DFT results

KNaCmNbO$_{5}$ in P4/nmm, no. 129; r²SCAN; basal-plane hole effective mass: 2.0 m₀
Cs5ClF4 in C2/m; r2SCAN+rVV10; b-axis hole effective mass: 2.6 m₀